Computed values

Calculations on pseudowollastonite-type SrSiO3 with G₀W₀@r²SCAN yield a calculated difference between the direct and fundamental G0W0 band gaps without excitonic effects of 0.06 eV.